Ba2H4Pd (No. 139) was studied in PBEsol, where its cell volume (Z = 2) equals 234.8 Å³ and its volume per atom equals 16.77 Å³.